DFT results

crystal & space group & case & measured & theory & remark & result \\
\hline
SrCuMnGe2 & No. 119 & +1% [001] uniaxial strain & - & HSEsol & doubtful & volume 19.3 Å³ per atom \\
C14H26CoO6 & No. 2 & - & - & r2SCAN+rVV10 & - & shear modulus 6.4 GPa; Young's modulus 16.5 GPa; Poisson ratio 0.29; density 1.52 g/cm³; hydrostatic bulk modulus 12.6 GPa; universal anisotropy index 3.3 \\
Rb2NaNbTe4 & No. 121 & - & - & r2SCAN + SOC & - & r2SCAN gap with the coupling 1.04 eV \\
ThZr2F12 & No. 12 & holes & - & r2SCAN + SOC & The holes are so heavy that they may hop rather than move in bands, which the calculation assumes & Seebeck coefficient at 300 K (doping 1e+18 per cm³) 829 μV/K; Seebeck coefficient at 300 K (doping 1e+19 per cm³) 631 μV/K; Seebeck coefficient at 300 K (doping 1e+20 per cm³) 432 μV/K; Seebeck coefficient at 300 K (doping 1e+21 per cm³) 232 μV/K \\
Cr2O3 & R-3c & - & ordered moment = 2.8 μB (corundum, for Cr, neutron diffraction) & DFT (PBEsol) & - & largest atomic moment 2.11 μB; magnetisation 0.00 T; lead of parallel spins over the best other order -166 meV per magnetic atom \\
Ta2NiGe & P21/m & - & - & DFT (r2SCAN) & - & plasma frequency 3.76 eV; rms Fermi velocity 3.46 ×10⁵ m/s; resistivity times mean free path 12.6 ×10⁻¹⁶ Ω m²; lowest plasma frequency 3.24 eV; highest plasma frequency 4.59 eV; resistivity times mean free path along best axis 8.56 ×10⁻¹⁶ Ω m² \\
Sc2CSb & No. 194 & - & - & DFT (r2SCAN) & - & theoretical band gap with spin-orbit coupling 0.00 eV \\
tolbachite (copper dichloride) & - & - & formation enthalpy = -220.1 kJ/mol (298 K) & vdW-DF2 & - & formation energy -0.77 eV per atom \\